With r²SCAN, we obtain for NiCaGe (I41md) a Ca 3d projected DOS at the Fermi level (states/eV per Ca atom) of 0.25, a Ni 3d projected DOS at the Fermi level (states/eV per Ni atom) of 0.62, a Ge 4s projected DOS at the Fermi level (states/eV per Ge atom) of 0.021 and a Ge 4p projected DOS at the Fermi level (states/eV per Ge atom) of 0.55.
With r2SCAN+rVV10, we obtain for CrMnS4 (P2/m) a Mn 3d projected DOS at the Fermi level (states/eV per Mn atom) of 0.061, a Cr 3d projected DOS at the Fermi level (states/eV per Cr atom) of 0.58 and a S 3p projected DOS at the Fermi level (states/eV per S atom) of 0.36.